Simulation summary

| Crystal | Symmetry | Functional | Result |
|---|---|---|---|
| HfTi2Fe3Ir3Ga3 | No. 44 | r2SCAN | volume of the unit cell (24 atoms) 327.6 Å³ |
| Mn4Fe3Al | No. 12 | r2SCAN | volume of the unit cell 209.1 Å³; number of atoms in the cell 16; volume per atom 13.07 Å³ |
| yttrium platinum antimonide | No. 216 | HSE06+D3 | volume of the unit cell (Z = 4) 269.6 Å³; volume per atom 22.47 Å³ |
| Ba2Pd4SnGe3 | No. 115 | r2SCAN | volume of the unit cell 218.8 Å³; number of formula units Z 1 |